GGA-PBEsol run on Sn2PbTe2Se (C2) (remark: doubtful: it relaxed to a cell whose proportions differ from the given one's by over 8%) finished: volume of the conventional unit cell = 724.4 Å³, number of formula units Z = 4
r2SCAN meta-GGA run on C15 Ir2Y (Fd-3m) finished: unit-cell volume (24 atoms) = 428.4 Å³
TM run on MoRu7 (Fmm2) finished: unit cell volume = 439.9 Å³, number of formula units Z = 4
SevenNet-l3i5 (machine-learned potential) run on M'-YTaO4 (P2/c) finished: conventional cell volume = 152.3 Å³, number of atoms in the cell = 12, volume per atom = 12.69 Å³
revPBE run on ZrSeS (P3m1) (remark: it relaxed far from the starting structure) finished: unit cell volume = 107.6 Å³, number of atoms in the cell = 3, volume per atom = 35.88 Å³
r2SCAN meta-GGA run on Pd2LaSrGe4 (Amm2) finished: cell volume = 342.9 Å³, number of formula units Z = 2, volume per atom = 21.43 Å³
HSEsol run on Rh2MnTa (P4/mmm) (remark: doubtful: it relaxed to a cell whose proportions differ from the given one's by over 8%) finished: volume of the unit cell = 57.92 Å³, number of atoms in the cell = 4, volume per atom = 14.48 Å³
GGA-PBEsol run on TiCoSi (Pnma) finished: conventional cell volume (Z = 4) = 151.6 Å³
GGA-PBEsol run on In2Ga2PAs3 (R3m) finished: unit-cell volume (hexagonal axes) = 593.2 Å³, number of atoms in the cell = 24
PW91 run on SiGe (Cm) finished: unit-cell volume = 531.0 Å³, number of atoms in the cell = 24
PET-MAD-S 1.6 (machine-learned potential) run on Zr3CN2 (Fmmm) finished: conventional cell volume (Z = 4) = 299.2 Å³
GGA-PBEsol run on Sc3Al (Pm-3m) finished: volume of the unit cell (4 atoms) = 83.57 Å³, volume per atom = 20.89 Å³
r2SCAN meta-GGA run on GdClF2 (Cmcm) finished: unit cell volume = 262.4 Å³, number of formula units Z = 4
GGA-PBE run on AuK2 (Fd-3m) finished: unit cell volume (48 atoms) = 2470 Å³
r2SCAN meta-GGA run on Zr2ScMgN4 (P4/mmm) finished: unit-cell volume = 91.92 Å³, number of atoms in the cell = 8
r2SCAN meta-GGA run on LaP5 (P2_1/m) finished: cell volume V = 265.6 Å³, number of atoms in the cell = 12
rVV10 run on CdI2 (P-3m1) finished: cell volume (24 atoms) = 877.8 Å³
r2SCAN+rVV10 run on Co2ZnGa4Ge (Cmm2) finished: unit cell volume = 479.7 Å³, number of atoms in the cell = 32, volume per atom = 14.99 Å³
GGA-PBEsol run on Pt3S2 (Pnnm) finished: cell volume (10 atoms) = 164.4 Å³
SevenNet-0 (machine-learned potential) run on InEu3O (Pm-3m) finished: unit cell volume = 129.1 Å³, number of formula units Z = 1
r2SCAN meta-GGA run on BeHF (I-4m2) finished: volume of the unit cell (Z = 8) = 261.8 Å³
r2SCANh run on Ga15RhGe4Sb8Te4 (Cm) finished: cell volume = 1741 Å³, number of formula units Z = 2
r2SCAN meta-GGA run on Ta4Li3NaO12 (R32) finished: unit-cell volume (hexagonal axes, 60 atoms) = 655.1 Å³
GGA-PBEsol run on LiCu2F5 (Cmcm) finished: conventional cell volume = 383.4 Å³, number of formula units Z = 4, volume per atom = 11.98 Å³
DFT-LDA run on ReCoAs2 (P6_3/mmc) finished: volume of the conventional unit cell = 115.4 Å³, number of formula units Z = 2
GGA-PBEsol run on SnGeSe4 (P-42c) finished: conventional cell volume = 338.5 Å³, number of formula units Z = 2, volume per atom = 28.21 Å³
r2SCAN meta-GGA run on SnHf3O8 (R-3m) finished: cell volume (hexagonal axes) = 385.5 Å³, number of formula units Z = 3, volume per atom = 10.71 Å³
mBEEF run on Sr3CdS4 (Pm-3m) finished: conventional cell volume = 211.8 Å³, number of formula units Z = 1
MACE-MPA-0 (machine-learned potential) run on GaTa2Hf3C2 (Cm) finished: volume of the conventional unit cell (16 atoms) = 258.8 Å³
GGA-PBEsol run on IrNbMo2 (P4_2/mmc) finished: cell volume (8 atoms) = 124.6 Å³
rev-vdW-DF2 run on Pb2SSe (P4/nmm) finished: unit-cell volume = 223.5 Å³, number of atoms in the cell = 8
r2SCAN+D3(BJ) run on Ti2TaS2Se4 (Cm) finished: volume of the unit cell (Z = 2) = 379.6 Å³